Computed values

| compound | space group | functional | N(EF) [per eV per atom] |
|---|---|---|---|
| Au6Sr12N | R-3, No. 148 | r²SCAN | 0.52 |
| Pt6Zn5In | Immm | r²SCAN | 0.19 |
| YbEr2S4 | Pnma, No. 62 | r²SCAN | 0.35 |
| HfScN | P3m1, No. 156 | r²SCAN | 0.46 |
| AlB2-type MnB2 | P6/mmm | r²SCAN | 0.076 |
| Sn3Co2Y3 | Cmcm, No. 63 | r²SCAN | 0.50 |
| Ni2LaBaGe4 | Amm2, No. 38 | r²SCAN | 0.47 |
| Pd12MnZr3 | P4/mmm, No. 123 | r²SCAN | 0.18 |
| La2RbCl6 | C2/c, No. 15 | r2SCAN+rVV10 | 0.11 |
| SnPd2Mg | P4/mmm, No. 123 | r²SCAN | 0.32 |
| Co2TbGe2 | I4/mmm, No. 139 | r²SCAN | 0.49 |
| BaCs5Br6 | C2/m, No. 12 | r2SCAN+rVV10 | 0.36 |
| IrZr2Sc | Immm, No. 71 | r²SCAN | 0.75 |
| Al4Ga2Zn5 | C2/m, No. 12 | r²SCAN | 0.31 |
| RuFe2ScC | P4/mmm, No. 123 | r²SCAN | 0.34 |
| CuGe3Se4 | Pmn21, No. 31 | r²SCAN | 0.20 |
| Ga3ZnBa | I-4m2, No. 119 | r²SCAN | 0.33 |
| Al2ZnTi6 | C2/m, No. 12 | r²SCAN | 0.58 |
| ZnVMg14 | P-6m2, No. 187 | r²SCAN | 0.33 |
| YIr2Al10 | Cmcm | r²SCAN | 0.30 |
| ZnCuPt2Sc4 | R-3m, No. 166 | r²SCAN | 0.55 |
| Pt3Sr | R-3m, No. 166 | r²SCAN | 0.54 |
| ScAu2In2 | Pmmn | r²SCAN | 0.27 |
| Os7U4Ge6 | Im-3m, No. 229 | r²SCAN | 1.08 |
| Fe5Al4 | I4/mmm | r²SCAN | 0.49 |
| CuRh2MgY4 | P4/mmm, No. 123 | r²SCAN | 0.59 |
| BaSbF | P21/m | r2SCAN+rVV10 | 0.087 |
| LaFeZn11 | C2/m | r²SCAN | 0.29 |
| PtMgCa4 | F-43m, No. 216 | r²SCAN | 0.70 |
| BaCuGe | P-6m2 | r²SCAN | 0.70 |
| SrIn3 | Cmcm | r²SCAN | 0.34 |
| Ta3H2 | C2/m, No. 12 | r²SCAN | 0.38 |